{"compound": "Rb5P4", "space_group": "C2/m", "method": "r²SCAN+rVV10", "spacing between the uppermost valence band and the next one of like spin [eV]": 0.55}
{"compound": "NaSr2WO6", "space_group": "P21/c", "method": "r²SCAN", "μ_W [μ_B]": -0.04}
{"compound": "Zn3BeO4", "space_group": "Pmn21", "system": "Zn vacancy, site 2a at 0 0.15 0, in the growth that favours it most", "method": "r²SCAN with HSE06 band edges", "E_form (E_F at midgap) [eV]": 3.09}
{"compound": "BaZn2InSn", "system": "film, in (100) orientation,, slab thickness of about 9 Å, indexed in the ordered cell, In atoms nearest the surface replaced with Ag", "method": "PBEsol", "work function [eV]": 3.33}
{"compound": "Ti3WN4", "space_group": "Pm-3m", "method": "r²SCAN", "net magnetization [μ_B/atom]": 0.00}
{"compound": "ScHf", "space_group": "P-6m2", "method": "r²SCAN", "reflectance at 450 nm [%]": 53, "reflectance at 550 nm [%]": 56, "reflectance at 633 nm [%]": 51, "reflectance at 650 nm [%]": 51}
{"compound": "Rb3Bi2(PO4)3", "space_group": "Ia-3d", "method": "derived from HSE06, and from the study of self-trapping (r²SCAN, with the carrier's self-interaction removed), with any spin-orbit correction", "calculated band gap (including any spin-orbit correction) minus the self-trapped electron level depth [eV]": 1.31}
{"compound": "Ir2Au3", "space_group": "P-3m1", "method": "r²SCAN", "density [g/cm3]": 20.02, "E_hull (compound itself excluded from the hull) [meV/atom]": 47, "cohesive energy [eV/atom]": 4.86, "DOS at E_F [per eV per atom]": 0.53}
{"compound": "AgZnTe2", "space_group": "I-42d", "method": "r²SCAN+rVV10", "maximum phonon wavenumber [cm-1]": 183, "arithmetic mean of the phonon frequencies [cm-1]": 110, "Debye temperature Θ_D based on the mean phonon frequency ⟨ω⟩ [K]": 211, "max. phononic bandgap width [cm-1]": 20, "zero-point energy (ZPE) [meV/atom]": 20.4, "specific heat at constant volume at 298 K [kJ/(kg K)]": 0.226}
{"compound": "F-43m AlSb(111)B on F-43m InP(111)A, fit 3", "method": "r²SCAN+rVV10", "remark": "not checked against measurements", "valence band discontinuity ΔE_v (positive if higher in AlSb) [eV]": 0.80, "conduction band discontinuity ΔE_c (positive if higher in AlSb) [eV]": 1.01}
{"compound": "a-HfSiO4", "system": "iron at the hafnium position (FeHf), avg. over sites", "method": "HSE06", "remark": "this method missed its lab check; a learned potential made the glass", "vertical level position in the gap measured from E_V, charge change +1 to 0 [eV]": 3.61, "E_C − E_t, vertical transition +1 → 0 [eV]": 2.34, "vertical level position in the gap measured from E_V, charge change 0 to -1 [eV]": 3.11, "E_C − E_t, vertical transition 0 → -1 [eV]": 2.81, "vertical level position in the gap measured from E_V, charge change -1 to -2 [eV]": 5.08, "E_C − E_t, vertical transition -1 → -2 [eV]": 0.86}
{"compound": "AuSbO3", "space_group": "C2/m", "system": "Cl on O's site, site 4i at 0.45 0 0.68, in equilibrium with the phases into which the crystal would decompose", "method": "r²SCAN with HSE06 band edges", "remark": "further charges may be stable; The perfect crystal gains by a distortion that a defect or a carrier set off in another calculation, so it is probably unstable at 0 K, and these numbers are for the undistorted form", "E_f(q = 0, E_F = E_VBM) [eV]": 2.96}
{"compound": "VCrAl(01-12) slab", "space_group": "P-3m1", "method": "r²SCAN", "work function [eV]": 4.46}
{"compound": "ScMgZnSn", "space_group": "Pmmm", "method": "r²SCAN", "bulk resistivity times mean free path along the axis where the product is largest [×10⁻¹⁶ Ω m²]": 17.2}
{"compound": "Cu2In2Mo9Se11", "space_group": "C2/c", "method": "HSE06", "enthalpy of formation [eV/atom]": -0.54}
{"compound": "β-Al2TiO5", "space_group": "Cmcm", "system": "Ga on Ti's site, in the growth that favours it most", "method": "r²SCAN with HSE06 band edges", "remark": "further charges may be stable", "E_form (E_F at midgap) [eV]": 0.62}
{"compound": "Rb2MnH6", "space_group": "Fm-3m", "method": "r²SCAN", "ΔE_hull [meV/atom]": 0.0, "cohesive energy [eV/atom]": 2.29, "density [g/cm3]": 2.49}
{"compound": "FeGe(OH)6", "space_group": "P1", "method": "PBE0", "net magnetization [μ_B/atom]": 0.14}
{"compound": "K2Y2TiS6", "space_group": "C2/m", "method": "HSE06", "calculated direct band gap [eV]": 2.44, "calculated electronic band gap E_g with SOC included [eV]": 2.20}
{"compound": "PtAu2Zn8", "space_group": "C2/m", "method": "r²SCAN", "Pt-5d N(E_F) per eV per Pt atom": 0.15, "Au-5d N(E_F) per eV per Au atom": 0.053, "Zn-3d N(E_F) per eV per Zn atom": 0.006}
{"compound": "La8MgGa2", "space_group": "Immm", "method": "r²SCAN", "mean Bader effective charge Q_B of La [e]": 0.48, "mean Bader effective charge Q_B of Mg [e]": -0.58, "mean Bader effective charge Q_B of Ga [e]": -1.64}
{"compound": "Nb3Mo(PO4)6", "space_group": "R3", "method": "HSE06", "calculated direct band gap [eV]": 1.70}
{"compound": "ordered Mg0.25Hg0.75S", "space_group": "P-43m", "system": "lanthanum at the mercury position (LaHg), in the growth limit that most favours this defect", "method": "r²SCAN+rVV10 with HSE06 band edges", "E_f(q = +1, E_F = E_VBM) [eV]": 0.10, "E_f(q = 0, E_F = E_VBM) [eV]": 1.46}
{"compound": "KSnAs", "space_group": "P63mc", "method": "r²SCAN+rVV10", "square root of the c-axis mean-square displacement (MSD) of K at 298 K [Å]": 0.149, "u_rms,⊥c(K, 298 K) [Å]": 0.152, "square root of the c-axis mean-square displacement (MSD) of Sn at 298 K [Å]": 0.117, "u_rms,⊥c(Sn, 298 K) [Å]": 0.125, "square root of the c-axis mean-square displacement (MSD) of As at 298 K [Å]": 0.136, "u_rms,⊥c(As, 298 K) [Å]": 0.116}
{"compound": "BaRh3Si2", "space_group": "P6/mmm", "method": "r²SCAN", "electric field gradient V_zz at Si [×10²¹ V/m²]": -2.12, "asymmetry parameter of the electric field gradient at Si": 0.00}
{"compound": "ordered Mg0.5Hg0.5S", "space_group": "R-3m", "system": "(0001) plane strained biaxially by -0.5%", "method": "HSE06", "calculated electronic band gap [eV]": 2.50}
{"compound": "Rb3BiO4", "space_group": "R3c", "method": "a photodiode's simulation (drift-diffusion, with HSE06's gap and AMSET on r²SCAN's bands)", "photodiode f_3dB [GHz]": 0.25, "bandwidth-efficiency product [GHz]": 0.24, "saturation photocurrent density [A/cm²]": 1.71, "QE (λ = 248 nm) [%]": 98}
{"compound": "LaNiO3", "space_group": "R-3c", "method": "r²SCAN", "ratio of the second-largest to the largest principal plasma energy": 0.98, "total solar absorptance of a smooth, flat surface [%]": 69, "visible light transmittance of a film 200 nm thick [%]": 0.00, "plasmonic figure of merit −ε′/ε″ at 555 nm": 0.00, "555 nm reflectivity [%]": 24, "polarization contrast in reflectance at 555 nm [points]": 2}
{"compound": "Y2Ir3AuSi4", "space_group": "P-4m2", "method": "r²SCAN", "reflectance at 450 nm [%]": 35, "reflectance at 550 nm [%]": 48, "reflectance at 633 nm [%]": 55, "reflectance at 650 nm [%]": 57}
{"compound": "YBiCr2O6", "space_group": "R3", "method": "r²SCAN+U", "ΔE_hull [meV/atom]": 49, "density [g/cm3]": 7.19, "ΔE_f with SOC [eV/atom]": -2.452}
{"compound": "K2FeSe2", "space_group": "Ibam", "method": "r²SCAN+rVV10", "ΔE_hull [meV/atom]": 11, "cohesive energy [eV/atom]": 3.48, "density [g/cm3]": 3.43}
{"compound": "ordered Sr0.5Ca0.5Se", "space_group": "R-3m", "method": "r²SCAN+rVV10", "square root of the c-axis mean-square displacement (MSD) of Sr at 298 K [Å]": 0.095, "u_rms,⊥c(Sr, 298 K) [Å]": 0.093, "square root of the c-axis mean-square displacement (MSD) of Ca at 298 K [Å]": 0.096, "u_rms,⊥c(Ca, 298 K) [Å]": 0.098, "square root of the c-axis mean-square displacement (MSD) of Se at 298 K [Å]": 0.092, "u_rms,⊥c(Se, 298 K) [Å]": 0.092}